First-principles data

Compound, Symmetry, Functional, Remark, Magnetic moment [μB per formula unit]
Rb2KP, "P63/mmc, no. 194", LAK, -, 0.00
Cr3Au5, Cmmm, r2SCAN, not the ground state, 12.77
Sn7SiO4, C2, r2SCAN, -, 0.00
SrCaRu2O6, "Imm2, no. 44", PBEsol, another spin order may be lower, 3.58
CuTcO4, "Pbcn, no. 60", r2SCAN+U+rVV10, -, 0.00
Ba8Bi15NbO48, P312, r2SCAN, -, 0.00
NpO2F2, R-3m, rVV10+SOC, "doubtful: differences from other cells or methods may come from unequal k-meshes, smearings or other settings; other calculations of this phase find no net moment", 0.76
FePdCu2, "P4mm, no. 99", r2SCAN+rVV10, another spin order may be lower, 3.29
CeIrAl4Si2, "P4/mmm, no. 123", r2SCAN, -, 0.00
Ni2Mn3F10, "C2/m, no. 12", r2SCAN+U, -, 1.00
CdZn2BeTe4, I-4, r2SCAN+rVV10, -, 0.00
hexagonal La2O2S, -, r2SCAN, -, 0.00
Ba2Mg14Al3, "R-3m, no. 166", PBEsol, -, 0.00
CaAuF6, P-1, r2SCAN, -, 0.00
scheelite HfGeO4, -, PBE0, -, 0.00
AgAuSe, Cmme, HSE06, -, 0.00
SrPbTe2, "R-3m, no. 166", rev-vdW-DF2, -, 0.00
Mn2AuSe4, "C2/m, no. 12", r2SCAN, -, 7.0
ThBi2, "I4/mmm, no. 139", r2SCAN+rVV10, -, 0.00
Sc4O5F2, I4cm, r2SCAN, -, 0.00
CsPtBr3, "Pm-3m, no. 221", r2SCAN, -, 0.00
CaCoCO2, "P4/mmm, no. 123", PBE, -, 0.26
BaSr3Pb3Si, Imm2, r2SCAN, -, 0.00
Ti10Ge7, "P-31m, no. 162", r2SCAN, -, 0.00
Sc2TaS6, P-31m, r2SCAN+D4, -, 0.00
Mn3B4, "Immm, no. 71", r2SCAN, -, 7.04
MnNi2, "Immm, no. 71", BEEF-vdW, not the ground state; doubtful: it relaxed to a cell whose proportions differ from the given one's by over 8%, 4.28
ThCl, "P4/nmm, no. 129", r2SCAN, -, 0.1
CrTiNbN3, "P3m1, no. 156", PBE, doubtful; another spin order may be lower, 2.23
CaCu7O12, "Im-3, no. 204", r2SCAN, -, 0.00
Zr3Ga3C5, "P63/mmc, no. 194", r2SCAN, -, 0.00
(PCl3)(BrCl), "Cm, no. 8", r2SCAN+D4, -, 0.00